Computed values

- Tl2AgNpBr8 in P2/m: r2SCAN+U energy above the convex hull 81 meV/atom, electronic density of states at the Fermi level N(EF) 0.50 per eV per atom, bare electronic specific heat coefficient γ 14.0 mJ/(mol K²), crystal density 5.41 g/cm3, N(EF) with SOC 0.52 per eV per atom
- Au2HfTe3 in P21/m: r2SCAN+rVV10 energy above the convex hull 66 meV/atom, cohesive energy 4.09 eV/atom, electronic density of states at the Fermi level N(EF) 0.12 per eV per atom, bare electronic specific heat coefficient γ 1.62 mJ/(mol K²), crystal density 9.69 g/cm3, formation enthalpy with spin-orbit coupling -0.450 eV/atom
- orthorhombic Ba6MgIn5 in Cmmm: DFT (r2SCAN) energy above the convex hull 61 meV/atom, cohesive energy 2.61 eV/atom, electronic density of states at the Fermi level N(EF) 0.54 per eV per atom, bare electronic specific heat coefficient γ 15.1 mJ/(mol K²), crystal density 4.99 g/cm3
- monoclinic Ta5Al3 in C2/m: DFT (r2SCAN) energy above the convex hull 44 meV/atom, cohesive energy 6.58 eV/atom, electronic density of states at the Fermi level N(EF) 0.54 per eV per atom, bare electronic specific heat coefficient γ 10.24 mJ/(mol K²), crystal density 12.08 g/cm3, formation enthalpy with spin-orbit coupling -0.276 eV/atom
- cubic Hf6AuIn in Pm-3: DFT (r2SCAN) energy above the convex hull 44 meV/atom, cohesive energy 5.72 eV/atom, electronic density of states at the Fermi level N(EF) 0.90 per eV per atom, bare electronic specific heat coefficient γ 16.96 mJ/(mol K²), crystal density 13.77 g/cm3, formation enthalpy with spin-orbit coupling -0.235 eV/atom
- hexagonal Ti4SnBiN2 in P-6m2: DFT (r2SCAN) energy above the convex hull 110 meV/atom, cohesive energy 5.29 eV/atom, electronic density of states at the Fermi level N(EF) 0.60 per eV per atom, bare electronic specific heat coefficient γ 11.28 mJ/(mol K²), crystal density 7.57 g/cm3, formation enthalpy with spin-orbit coupling -1.045 eV/atom
- tetragonal BaAg2BiS4 in I-42m: r2SCAN+rVV10 energy above the convex hull 90 meV/atom, cohesive energy 3.68 eV/atom, electronic density of states at the Fermi level N(EF) 0.24 per eV per atom, bare electronic specific heat coefficient γ 4.56 mJ/(mol K²), crystal density 5.76 g/cm3, formation enthalpy with spin-orbit coupling -0.720 eV/atom
- cubic TiTaW2 in F-43m: DFT (r2SCAN) energy above the convex hull 69 meV/atom, cohesive energy 7.16 eV/atom, electronic density of states at the Fermi level N(EF) 1.08 per eV per atom, bare electronic specific heat coefficient γ 10.20 mJ/(mol K²), crystal density 15.13 g/cm3, formation enthalpy with spin-orbit coupling -0.014 eV/atom
- MgPtAu in Cmcm: DFT (r2SCAN) energy above the convex hull 76 meV/atom, cohesive energy 4.18 eV/atom, electronic density of states at the Fermi level N(EF) 0.30 per eV per atom, bare electronic specific heat coefficient γ 2.16 mJ/(mol K²), crystal density 14.01 g/cm3, formation enthalpy with spin-orbit coupling -0.563 eV/atom
- tetragonal EuPb2Bi in P4/mmm: r2SCAN+rVV10 energy above the convex hull 12 meV/atom, cohesive energy 3.32 eV/atom, electronic density of states at the Fermi level N(EF) 0.63 per eV per atom, bare electronic specific heat coefficient γ 5.96 mJ/(mol K²), crystal density 10.78 g/cm3, formation enthalpy with spin-orbit coupling -0.560 eV/atom
- rhombohedral Mg2Pd4InSb in R-3m: DFT (r2SCAN) energy above the convex hull 10 meV/atom, cohesive energy 3.75 eV/atom, electronic density of states at the Fermi level N(EF) 0.33 per eV per atom, bare electronic specific heat coefficient γ 6.16 mJ/(mol K²), crystal density 8.79 g/cm3, formation enthalpy with spin-orbit coupling -0.649 eV/atom
- rhombohedral Mg3Pd4Cu in R-3m: DFT (r2SCAN) energy above the convex hull 5 meV/atom, cohesive energy 3.77 eV/atom, electronic density of states at the Fermi level N(EF) 0.39 per eV per atom, bare electronic specific heat coefficient γ 7.28 mJ/(mol K²), crystal density 7.83 g/cm3
- tetragonal Rh4IrGa5 in P4/mmm: DFT (r2SCAN) energy above the convex hull 1 meV/atom, cohesive energy 4.98 eV/atom, electronic density of states at the Fermi level N(EF) 0.31 per eV per atom, bare electronic specific heat coefficient γ 7.4 mJ/(mol K²), crystal density 11.63 g/cm3, formation enthalpy with spin-orbit coupling -0.662 eV/atom
- monoclinic Na2PaI8 in C2/m: r2SCAN+rVV10 energy above the convex hull 91 meV/atom, cohesive energy 2.91 eV/atom, electronic density of states at the Fermi level N(EF) 0.05 per eV per atom, bare electronic specific heat coefficient γ 1.2 mJ/(mol K²), crystal density 4.39 g/cm3, formation enthalpy with spin-orbit coupling -1.023 eV/atom
- monoclinic Hf5O2N5 in Cm: DFT (r2SCAN) energy above the convex hull 79 meV/atom, cohesive energy 7.42 eV/atom, electronic density of states at the Fermi level N(EF) 0.08 per eV per atom, bare electronic specific heat coefficient γ 2.4 mJ/(mol K²), crystal density 11.87 g/cm3, formation enthalpy with spin-orbit coupling -2.297 eV/atom
- orthorhombic Ta5Nb7 in Cmmm: DFT (r2SCAN) energy above the convex hull 3 meV/atom, cohesive energy 7.07 eV/atom, electronic density of states at the Fermi level N(EF) 1.35 per eV per atom, bare electronic specific heat coefficient γ 38.2 mJ/(mol K²), crystal density 11.94 g/cm3, formation enthalpy with spin-orbit coupling -0.004 eV/atom
- hexagonal Mo2Ni3Ge in P63/mmc: DFT (r2SCAN) energy above the convex hull 0.0 meV/atom, cohesive energy 5.03 eV/atom, electronic density of states at the Fermi level N(EF) 0.69 per eV per atom, bare electronic specific heat coefficient γ 9.72 mJ/(mol K²), crystal density 9.81 g/cm3
- monoclinic Sr3Cu2Si2 in C2/m: DFT (r2SCAN) energy above the convex hull 105 meV/atom, cohesive energy 3.50 eV/atom, electronic density of states at the Fermi level N(EF) 0.54 per eV per atom, bare electronic specific heat coefficient γ 8.82 mJ/(mol K²), crystal density 4.12 g/cm3
- cubic Rh2ZnIn in Fm-3m: DFT (r2SCAN) energy above the convex hull 0.0 meV/atom, cohesive energy 4.20 eV/atom, electronic density of states at the Fermi level N(EF) 0.32 per eV per atom, bare electronic specific heat coefficient γ 3.00 mJ/(mol K²), crystal density 10.76 g/cm3
- Nb2Au2Al in Cmmm: DFT (r2SCAN) energy above the convex hull 39 meV/atom, cohesive energy 4.94 eV/atom, electronic density of states at the Fermi level N(EF) 0.72 per eV per atom, bare electronic specific heat coefficient γ 8.45 mJ/(mol K²), crystal density 11.78 g/cm3, formation enthalpy with spin-orbit coupling -0.308 eV/atom
- orthorhombic Ta6V3Fe3C2 in Imm2: DFT (r2SCAN) energy above the convex hull 62 meV/atom, cohesive energy 6.82 eV/atom, electronic density of states at the Fermi level N(EF) 0.57 per eV per atom, bare electronic specific heat coefficient γ 18.8 mJ/(mol K²), crystal density 12.35 g/cm3, formation enthalpy with spin-orbit coupling -0.323 eV/atom
- CoMnRuO6 in P42nm: r2SCAN+U energy above the convex hull 25 meV/atom, electronic density of states at the Fermi level N(EF) 0.13 per eV per atom, bare electronic specific heat coefficient γ 2.79 mJ/(mol K²), crystal density 6.06 g/cm3
- monoclinic NiAuZn in Cm: DFT (r2SCAN) energy above the convex hull 41 meV/atom, cohesive energy 3.32 eV/atom, electronic density of states at the Fermi level N(EF) 0.39 per eV per atom, bare electronic specific heat coefficient γ 2.73 mJ/(mol K²), crystal density 12.94 g/cm3, formation enthalpy with spin-orbit coupling -0.154 eV/atom
- hexagonal MgFe6As4 in P-6m2: DFT (r2SCAN) energy above the convex hull 104 meV/atom, cohesive energy 3.83 eV/atom, electronic density of states at the Fermi level N(EF) 0.51 per eV per atom, bare electronic specific heat coefficient γ 13.2 mJ/(mol K²), crystal density 6.97 g/cm3